Ar(110) on top of CaNb2O6(100), coincidence cell 4 | r²SCAN+rVV10 | work of separation 0.155 J/m² | shortest distance across 3.06 Å | interface dipole 0.260 eV
C2/m NbAs2(20-1) on P21/c Ba3As14(001) | r²SCAN+rVV10 (remark: this method failed a lab check: work of separation) | work of separation 0.853 J/m²
TmN(100) on top of GaSb(110) | r²SCAN+rVV10 | work of separation 0.55 J/m² | shortest distance across 2.02 Å | interface dipole -1.55 eV
TbTe(100) on top of RuAl2(111) | r²SCAN+rVV10 (remark: this method failed a lab check: work of separation) | work of separation 1.35 J/m²
cubic CdSe(110) on top of Mg2Ge(110) | r²SCAN+rVV10 | work of separation 1.39 J/m² | shortest distance across 2.63 Å | interface dipole 0.430 eV
NiTe2(0001) on top of Pt2Te3(0001) | r²SCAN+rVV10 | work of separation 0.58 J/m² | shortest distance across 3.47 Å | contact potential 0.02 eV
Cu(111) on top of CaBr2(010) | r²SCAN+rVV10 (remark: this method failed a lab check: work of separation) | work of separation 0.552 J/m²
FeNi3(110) on top of BaSnO3(110) | r²SCAN+rVV10 (remark: this method failed a lab check: work of separation) | work of separation 2.13 J/m²
Fm-3m DyH2(111) on P-3m1 Ge2Sb2Te5(0001) | r²SCAN+rVV10 (remark: this method failed a lab check: work of separation) | work of separation 0.92 J/m²
Al3Sc(111)–TiC(001) (rock salt type) interface | r²SCAN+rVV10 | work of separation 2.32 J/m² | work of adhesion (at most twice the metal's surface energy) 2.32 J/m² | contact angle 57.0 degrees | spacing 1.82 Å
Ni(001)–PtCoO2(01−12) (delafossite type) interface | r²SCAN+rVV10 | work of separation 3.15 J/m² | work of adhesion (at most twice the metal's surface energy) 3.15 J/m² | contact angle 85 degrees | spacing 1.60 Å
Ni3S2(10-11) on top of Ru(0001), coincidence cell 3 | r²SCAN+rVV10 | work of separation 2.82 J/m² | shortest distance across 2.28 Å | contact potential -0.334 eV
Pd(111) on top of Ti2GaC(0001) | r²SCAN+rVV10 | work of separation 5.70 J/m² | shortest distance across 2.37 Å | contact potential 0.54 eV
GaP(110) on top of ThO2(110), coincidence cell 4 | r²SCAN+rVV10 | work of separation 0.620 J/m² | shortest distance across 1.83 Å | interface dipole 2.09 eV
rhombohedral Al2O3(01-12) on top of Cs2P3(001) | r²SCAN+rVV10 | work of separation 0.18 J/m² | shortest distance across 3.26 Å | interface dipole 0.42 eV
Ba3W2O9(11-23) on top of PrAlO3(11-20) | r²SCAN+rVV10 | work of separation 1.31 J/m² | shortest distance across 1.83 Å | interface dipole -1.15 eV